First-principles data

SCAN run on Zr5Pb3 (P63/mcm) finished: unit cell volume = 374.4 Å³, number of formula units Z = 2
PBE run on TaAl2B6 (R-3m, No. 166) finished: unit-cell volume (hexagonal axes, 27 atoms) = 239.2 Å³
optB86b-vdW run on kagome CsTi3Bi5 finished: volume of the conventional unit cell (9 atoms) = 271.1 Å³
r²SCAN run on LiZrIrGe (F-43m, No. 216) finished: volume of the unit cell = 244.1 Å³, number of atoms in the cell = 16
r²SCAN+rVV10 run on ScTiSb (I4/mmm) finished: cell volume (12 atoms) = 250.1 Å³
HSE06 run on Bi4Sb3Se (Pm, No. 6) (remark: doubtful: it relaxed to a cell whose proportions differ from the given one's by over 8%) finished: cell volume = 255.2 Å³, number of atoms in the cell = 8, volume per atom = 31.90 Å³
PBE run on C15 YPt2 finished: unit cell volume = 455.8 Å³, number of atoms in the cell = 24
r²SCAN run on C5A3 (Ca5Al6O14) finished: unit cell volume = 1272 Å³, number of formula units Z = 4, volume per atom = 12.72 Å³
PBEsol run on Ge4S3Se (I4/mmm) finished: unit-cell volume = 313.7 Å³, number of formula units Z = 2
PET-MAD-S 1.6 (machine-learned potential) run on K2ZnF4 (I4/mmm) finished: unit cell volume = 213.6 Å³, number of atoms in the cell = 14
PBE run on TiTaPt2Si4 (P2/m, No. 10) finished: conventional cell volume (8 atoms) = 122.1 Å³
MS0 run on Li2SiSSe2 (Imm2) finished: volume of the unit cell (12 atoms) = 253.2 Å³
r²SCAN run on Ag2YInTe4 (I-4, No. 82) finished: unit-cell volume (16 atoms) = 569.7 Å³
r²SCAN+U run on Mn5O4F2 (C2, No. 5) finished: unit cell volume (22 atoms) = 284.7 Å³, volume per atom = 12.94 Å³
r²SCAN+rVV10 run on ScTe (P63/mmc) finished: unit-cell volume = 200.6 Å³, number of formula units Z = 4
r²SCAN run on Bi2MoO6 (I-42m, No. 121) finished: unit cell volume = 281.5 Å³, number of formula units Z = 2, volume per atom = 15.64 Å³
PBEsol run on MgTi3Ir2NiIn2 (Amm2, No. 38) finished: unit cell volume = 287.7 Å³, number of formula units Z = 2
r²SCAN run on Y2CoAl4Ge2 (I4/mmm, No. 139) finished: cell volume V = 329.0 Å³, number of formula units Z = 2
PBEsol+SOC run on MgPo (F-43m, No. 216) finished: cell volume (Z = 4) = 295.7 Å³
rev-vdW-DF2 run on yellow-phase CsSnI3 (Pnma) finished: unit-cell volume = 871.4 Å³, number of atoms in the cell = 20
r²SCAN+rVV10 run on Ti2VTeSe4 (P-1, No. 2) finished: volume of the unit cell = 355.0 Å³, number of atoms in the cell = 16
HSE06 run on ZrRhAu2 (P4/mmm, No. 123) finished: volume of the unit cell (4 atoms) = 68.35 Å³
PET-OMat-S (machine-learned potential) run on Cr3Re4 (I4/mmm, No. 139) finished: volume of the conventional unit cell (14 atoms) = 190.2 Å³
revPBE run on V6FeNi (Pm-3, No. 200) finished: volume of the unit cell (8 atoms) = 103.2 Å³, volume per atom = 12.90 Å³